Calculated properties

r2SCAN+rVV10 gives CdOsBr6 [C2/m] a Cd 4d electron count per atom (filled states) of 10, a centroid of the occupied Cd 4d PDOS (E_VBM = 0) of -8.12 eV, an Os 5d electron count per atom (filled states) of 6.3, a centroid of the occupied Os 5d PDOS (E_VBM = 0) of -2.95 eV, a Br 4p electron count per atom (filled states) of 5.3 and a centroid of the occupied Br 4p PDOS (E_VBM = 0) of -2.57 eV.

r2SCAN predicts that Y6C2Se3S [C2/m] has an unscreened free-electron (Drude) plasma energy of 3.26 eV, a lowest unscreened intraband plasma energy over electric-field directions of 2.85 eV, a lowest volume plasmon energy Ep of 16.89 eV, a total solar absorptance of an opaque surface of 66 %, a visible transmittance T_vis at a film thickness of 10 nm of 57 % and a width of the photon-energy range with hyperbolic dispersion of 0.03 eV.

r2SCAN+rVV10 gives MnAu2(CN)8·8H2O [P-1] a stiffness coefficient c44 of 10.9 GPa, a stiffness coefficient c55 of 8.5 GPa, a stiffness coefficient c66 of 5.5 GPa, a stiffness coefficient c14 of 1.3 GPa, a stiffness coefficient c15 of 2.5 GPa and a stiffness coefficient c16 of 0.0 GPa.

HSE06 + spin-orbit coupling predicts that the junction between Al0.125Ga0.875As0.625P0.375 and GaAs0.875P0.125 (substrate: GaAs(001)) has a conduction band offset of the second layer with respect to the first layer of -0.188 eV, a valence band offset of the first layer with respect to the second layer of -0.146 eV, a calculated bandgap of the first layer of 1.73 eV and a calculated bandgap of the second layer of 1.40 eV.

PBEsol gives GaZnCuTi [Pmmm] an intrinsic resistivity at 300 K of 19.7 μΩ·cm.

r2SCAN+rVV10 with HSE06 band edges gives a missing selenium atom (v_Se) in Ga2Se5 [C2/m] (4i site at (0.41, 0, 0.12), under the growth conditions most favorable for the defect) (remark: By its imaginary polar vibration the perfect crystal would distort at 0 K, and these numbers are for the undistorted form) a defect formation energy of the +2 charge state for EF at the valence band edge of 0.62 eV, a defect formation energy of the +1 charge state for EF at the valence band edge of 0.29 eV, a defect formation energy of the 0 charge state for EF at the valence band edge of 0.94 eV, a defect formation energy of the -1 charge state for EF at the valence band edge of 1.88 eV and a defect formation energy of the -2 charge state for EF at the valence band edge of 3.28 eV.

r2SCAN predicts that Ir5RhNb2 [Pbam] has a ⟨ε2^inter⟩ (800–2500 nm) of 30.

PBEsol+SOC gives Zr2CoNiBi2 [P-4m2] a N(E) within ~0.2 eV of EF of 0.511 states/eV per atom.

r2SCAN predicts that the (110) surface of ErRh3Si2 [Imma] (ending in half a plane of Rh over Si) has a workfunction of 4.51 eV.

HSE06 + spin-orbit coupling predicts that electrons in C2H8NNaO6P2 [P-1] has a S at carrier concentration 1e+18 cm⁻³ and T = 300 K of -465 μV/K, a S at carrier concentration 1e+19 cm⁻³ and T = 300 K of -270 μV/K, a S at carrier concentration 1e+20 cm⁻³ and T = 300 K of -102 μV/K and a S at carrier concentration 1e+21 cm⁻³ and T = 300 K of -21 μV/K.

r2SCAN+rVV10 predicts that R-3m MgAl2Se4(0001)/Fm-3m CaF2(111) has an ideal work of separation (W_sep) of 0.327 J m⁻², a minimum interfacial distance of 3.35 Å and an interface dipole (ID) of -0.299 eV.

HSE06 predicts that IrCo2O6 [P42/mnm] has a calculated band gap of 1.11 eV.

MS1 gives Mg2SrBaSeS3 [Pmm2] a hole conductivity effective mass (directional harmonic mean) of 0.639 mₑ and an enthalpy of mixing ΔH_mix from the Pmm2 end members Ba2Mg2SeS3 and Sr2Mg2SeS3 of 10.13 meV/atom.

r2SCAN+rVV10 predicts that ReCl6 [R-3] has a DOS at EF of 0.50 per eV per atom.

PBEsol gives AuRb2Cl [R-3m] a K0 of 14 GPa.

r2SCAN, corrected for spin-orbit coupling predicts that antimony arsenide (SbAs) [R3m] has a heat of formation of 0.00 eV/atom.

r2SCAN gives Ir3Si [Cmcm] a G of 80 GPa and a modulus of elasticity in tension of 220 GPa.

HSE06 predicts that a carbon interstitial defect (C_i) in B4 zinc oxide (remark: further charges may be stable) has a transition level (4+/2+) above Ev of 1.37 eV, a transition level (4+/2+) below Ec of 1.16 eV, a double donor level (2+/1+) above Ev of 1.75 eV and a double donor level (2+/1+) below Ec of 0.78 eV.

r2SCAN+rVV10 gives C24H10Br2F8N4 [P-1] a me* at 30° from the (100) plane normal of 7.3 mₑ, an electron mass 6° off the [11−1] direction of 24 mₑ and an electron mass 13° off the [011] direction of 42 mₑ.

r2SCAN+rVV10 with HSE06 band edges gives R-3m LiRhO2(0001) on P-4m2 Si3Ge(210) [diamond structure (310)] a valence band offset of the film with respect to the substrate of -1.64 eV and a conduction band offset of the film with respect to the substrate of 0.92 eV.

r2SCAN gives SnNbTa4 [C2/m] a DOS at EF with SOC of 0.78 per eV per atom.

r2SCAN+rVV10 with HSE06 band edges gives a vertical MoSi2N4/WSi2N4 heterostructure of monolayers a conduction band offset of the top layer with respect to the bottom layer of -0.628 eV.

r2SCAN gives ordered Hg0.25Zn0.75S [Pmn21] a ∂Eg/∂p of 42.9 meV/GPa, a calculated band gap volume deformation potential of -3.12 eV, a calculated slope of the minimum direct gap vs. ln(V/V0) of -3.12 eV and a bulk modulus under hydrostatic loading of 72.7 GPa.

r2SCAN predicts that CaCuCmO3Cl [P4/nmm] has a magnitude of the spin contribution to the copper magnetic moment in the presence of SOC of 0.48 μB and a magnitude of the Cm spin magnetic moment with spin-orbit coupling of 6.14 μB.